{"formula": "Cs2PdC2", "sg": "P-3m1", "xc": "r2SCAN+D3(BJ)-ATM", "volume of the conventional unit cell (5 atoms) [Å³]": 145.0}
{"formula": "VW4Si3", "sg": "I4/mcm", "xc": "DFT-PBEsol", "volume of the conventional unit cell (32 atoms) [Å³]": 442.2}
{"formula": "Ca4Pd4ZnCd", "sg": "C2/m", "xc": "PET-OMat-S (machine-learned potential)", "volume of the conventional unit cell (20 atoms) [Å³]": 452.4, "volume per atom [Å³]": 22.62}
{"formula": "RhNiZn2", "sg": "Fm-3m", "xc": "DFT-r2SCAN", "volume of the conventional unit cell (Z = 4) [Å³]": 200.6, "volume per atom [Å³]": 12.54}
{"formula": "Hg3Sb", "sg": "Fm-3m", "xc": "DFT-r2SCAN", "volume of the conventional unit cell [Å³]": 409.7, "number of atoms in the cell": 16}
{"formula": "Pb3ZrTi2O9", "sg": "P4mm", "xc": "LDA+U", "volume of the conventional unit cell (15 atoms) [Å³]": 191.1}
{"formula": "Ti8Ta4CoNi3", "sg": "I4/mmm", "xc": "MACE-MPA-0 (machine-learned potential)", "volume of the conventional unit cell (Z = 2) [Å³]": 495.4}
{"formula": "BaMg2AgAu", "sg": "I4mm", "xc": "DFT-HSE06", "volume of the conventional unit cell (10 atoms) [Å³]": 263.9, "volume per atom [Å³]": 26.39}
{"formula": "MnCuSn", "sg": "P4/nmm", "xc": "DFT-r2SCAN", "volume of the conventional unit cell (Z = 2) [Å³]": 105.0}
{"formula": "Bi5Sb7", "sg": "Cm", "xc": "DFT-PBEsol", "volume of the conventional unit cell (24 atoms) [Å³]": 766.2}
{"formula": "MgNiZn2", "sg": "Fm-3m", "xc": "DFT-PBEsol", "volume of the conventional unit cell [Å³]": 215.8, "number of atoms in the cell": 16}
{"formula": "NbSe2I2", "sg": "C2/m", "xc": "r2SCAN+rVV10", "volume of the conventional unit cell (Z = 4) [Å³]": 605.4, "volume per atom [Å³]": 30.27}
{"formula": "Ni2Cu", "sg": "C2/c", "xc": "DFT-PBEsol", "volume of the conventional unit cell [Å³]": 128.1, "number of atoms in the cell": 12, "volume per atom [Å³]": 10.68}
{"formula": "W2CoNiAl4", "sg": "P4/mmm", "xc": "MACE-MPA-0 (machine-learned potential)", "volume of the conventional unit cell (Z = 1) [Å³]": 106.8, "volume per atom [Å³]": 13.35}
{"formula": "Pd4PtAg4", "sg": "I4/mmm", "xc": "EAM (force field)", "volume of the conventional unit cell [Å³]": 280.0, "number of atoms in the cell": 18}
{"formula": "GaSb", "sg": "P4/mmm", "xc": "DFT-PBE", "volume of the conventional unit cell (Z = 1) [Å³]": 48.72, "volume per atom [Å³]": 24.36}
{"formula": "Ti2AlC MAX phase", "sg": "P63/mmc", "xc": "DFT-PBE", "volume of the conventional unit cell (8 atoms) [Å³]": 111.8}
{"formula": "IrPt3Ge2Si2", "sg": "Pm", "xc": "DFT-r2SCAN", "volume of the conventional unit cell [Å³]": 123.8, "number of formula units Z": 1}
{"formula": "ordered In0.2Ga0.2Al0.6As", "sg": "Imm2", "xc": "GFN1-xTB (tight binding)", "volume of the conventional unit cell [Å³]": 456.0, "number of atoms in the cell": 20}
{"formula": "AgCuNiSn", "sg": "R3m", "xc": "DFT-r2SCAN", "volume of the conventional unit cell (hexagonal axes) [Å³]": 364.1, "number of formula units Z": 6}
{"formula": "YCuAlGa", "sg": "Cmc21", "xc": "DFT-PBEsol", "volume of the conventional unit cell [Å³]": 277.8, "number of atoms in the cell": 16}
{"formula": "In3GaAs3Sb", "sg": "Cm", "xc": "DFT-r2SCAN", "volume of the conventional unit cell [Å³]": 458.5, "number of formula units Z": 2}
{"formula": "Ta6PdSn", "sg": "P3", "xc": "PET-OMAD-S (machine-learned potential)", "volume of the conventional unit cell [Å³]": 420.9, "number of formula units Z": 3, "volume per atom [Å³]": 17.54}
{"formula": "MnPtSb", "sg": "F-43m", "xc": "CHGNet 0.3.0 (machine-learned potential)", "volume of the conventional unit cell [Å³]": 245.3, "number of atoms in the cell": 12}